Computed values

La<sub>2</sub>ScZrO (P4/mmm, tetragonal) by r2SCAN → energy above hull 70 meV/atom, cohesive energy 5.30 eV/atom, states at Fermi level 0.37 per eV per atom, unenhanced Sommerfeld coefficient 4.35 mJ/(mol K²), density 5.99 g/cm³
Ru$_2$TbB$_2$ (I4/mmm) by PBEsol+DMFT → electronic heat capacity coefficient γ 8.280 mJ/(mol K²)
ZrNi2As2 (I4/mmm) by PBEsol+DMFT → electronic heat capacity coefficient γ 6.430 mJ/(mol K²)
SrCaYRuO<sub>6</sub> (Pc, monoclinic) by r2SCAN → vibrational entropy (50 K) 12 J/(mol K), vibrational entropy (100 K) 52 J/(mol K), vibrational entropy (200 K) 140 J/(mol K), vibrational entropy (298 K) 214 J/(mol K), vibrational entropy (600 K) 368 J/(mol K), vibrational entropy (1000 K) 491 J/(mol K)
Mg<sub>3</sub>Au<sub>2</sub>Zn<sub>4</sub> (C2/m, monoclinic) by r2SCAN → energy above hull 67 meV/atom, cohesive energy 2.26 eV/atom, states at Fermi level 0.32 per eV per atom, unenhanced Sommerfeld coefficient 6.75 mJ/(mol K²), density 7.62 g/cm³, formation energy with spin-orbit coupling -0.285 eV/atom
Mg<sub>2</sub>Pd<sub>5</sub>Sb (Pbam, orthorhombic) by r2SCAN → energy above hull 0.0 meV/atom, cohesive energy 3.95 eV/atom, states at Fermi level 0.39 per eV per atom, unenhanced Sommerfeld coefficient 7.28 mJ/(mol K²), density 9.15 g/cm³, formation energy with spin-orbit coupling -0.633 eV/atom
Au (Cmcm, orthorhombic) by a learned potential, harmonic, at constant volume, on a structure that the potential relaxed and DFT didn't → harmonic heat capacity at 298 K by a learned potential 24.4 J/(mol K) [observed: Au (fcc, Fm-3m): heat capacity 25.4 J/(mol K)]
Ag2Ga with Au on 4 of 18 Ag sites and Sb on 2 of 9 Ga sites by r2SCAN (remark: it fails the test of stability) → volume change on forming from the elements -5.93 %, heat of formation -0.00861 eV/atom, energy above competing phases 0.099 eV/atom
Er2Rh3Si (R-3m) by r2SCAN → vibrational entropy (50 K) 27.6 J/(mol K), vibrational entropy (100 K) 82.2 J/(mol K), vibrational entropy (200 K) 165.0 J/(mol K), vibrational entropy (298 K) 220.2 J/(mol K), vibrational entropy (600 K) 321.6 J/(mol K), vibrational entropy (1000 K) 397.2 J/(mol K)
Mn<sub>2</sub>CuZn<sub>6</sub> (P6/mmm, hexagonal) by r2SCAN → energy above hull 41 meV/atom, cohesive energy 2.20 eV/atom, states at Fermi level 0.32 per eV per atom, unenhanced Sommerfeld coefficient 6.75 mJ/(mol K²), density 7.52 g/cm³
Y<sub>2</sub>TeO<sub>6</sub> (P2<sub>1</sub>2<sub>1</sub>2<sub>1</sub>, orthorhombic) by r2SCAN → isochoric heat capacity (50 K) 22.5 J/(mol K), isochoric heat capacity (100 K) 67.5 J/(mol K), isochoric heat capacity (200 K) 132.3 J/(mol K), isochoric heat capacity (298 K) 169.2 J/(mol K), isochoric heat capacity (600 K) 207.0 J/(mol K), isochoric heat capacity (1000 K) 217.8 J/(mol K)
AgCuPSe4 (I-4) by r2SCAN+rVV10 → vibrational entropy (50 K) 54.6 J/(mol K), vibrational entropy (100 K) 119.0 J/(mol K), vibrational entropy (200 K) 212.8 J/(mol K), vibrational entropy (298 K) 275.8 J/(mol K), vibrational entropy (600 K) 393.4 J/(mol K), vibrational entropy (1000 K) 481.6 J/(mol K)
NiTe (R-3m) by PBEsol+DMFT → electronic heat capacity coefficient γ 4.028 mJ/(mol K²)
V<sub>3</sub>Ag (Pm-3n, cubic) by PBEsol+DMFT → electronic heat capacity coefficient γ 40.28 mJ/(mol K²)
melt-quenched amorphous Ge<sub>44</sub>Te<sub>56</sub> by r2SCAN+rVV10 (remark: a learned potential made the glass) → vibrational entropy at 300 K 5.53 k_B per atom, zero-point energy 20.7 meV/atom
RuBiO<sub>4</sub> (Cmcm, orthorhombic) by PBEsol+DMFT → electronic heat capacity coefficient γ 24.018 mJ/(mol K²)
PdCuAsO (P4/nmm, tetragonal) by PBEsol+DMFT → electronic heat capacity coefficient γ 10.980 mJ/(mol K²)
AuSn<sub>4</sub> with 1 of 4 Au atoms replaced by Pd and 2 of 16 Sn atoms by In by r2SCAN → volume change on forming from the elements -1.17 %, heat of formation -0.1335 eV/atom, energy above competing phases 0.0277 eV/atom
MgAgAs-type LuNiSb, at 4 GPa by PET-OMAD-S (machine-learned potential) → lowest optical phonon at the zone centre (negative if imaginary) 166.4 cm⁻¹, mean linear thermal expansion coefficient at 300 K 9.460 10⁻⁶/K, mean Grüneisen parameter at 300 K 1.532, heat capacity at constant pressure at 300 K 72.42 J/(mol K), entropy at 298.15 K 107.55 J/(mol K)
Sc2Mg3Co3 (R-3m) by PET-OMat, harmonic, at constant volume, on a structure that the potential relaxed and DFT didn't → harmonic heat capacity at 298 K by a learned potential 186.4 J/(mol K)
Rh<sub>2</sub>Co (P-3m1, trigonal) by PBEsol+DMFT → electronic heat capacity coefficient γ 27.492 mJ/(mol K²)
melt-quenched amorphous 36.1B<sub>2</sub>O<sub>3</sub>·63.9MgO by r2SCAN+rVV10 (remark: a learned potential made the glass) → vibrational entropy at 300 K 1.67 k_B per atom, zero-point energy 106 meV/atom
Pd4SnSe8 (F-43m) by r2SCAN → energy above hull 102 meV/atom, cohesive energy 3.33 eV/atom, states at Fermi level 0.75 per eV per atom, unenhanced Sommerfeld coefficient 23.1 mJ/(mol K²), density 6.26 g/cm³, formation energy with spin-orbit coupling -0.265 eV/atom
ordered PdIn<sub>0.5</sub>Ga<sub>0.5</sub> (P2<sub>1</sub>, monoclinic) by r2SCAN → energy above hull 29 meV/atom, cohesive energy 3.94 eV/atom, states at Fermi level 0.29 per eV per atom, unenhanced Sommerfeld coefficient 1.36 mJ/(mol K²), density 10.06 g/cm³